First-principles data

| formula | space group | theory | energy above the hull (EAH) [meV/atom] | cohesive energy (E_coh) [eV/atom] | DOS(EF) [per eV per atom] | bare Sommerfeld coefficient [mJ/(mol K²)] | ρ_calc [g/cm³] | E_form (SOC) [eV/atom] |
|---|---|---|---|---|---|---|---|---|
| Ba2MgAu3Al4 | P-4m2 | r2SCAN | 88 | 3.56 | 0.57 | 13.5 | 7.08 | -0.540 |